First-principles data

formula  space group  method  thermal pressure coefficient at 300 K from a machine-learning potential [MPa/K]
calcium zirconium nitride (CaZrN$_{2}$)  R$\bar{3}$m  PET-OMAD  4.26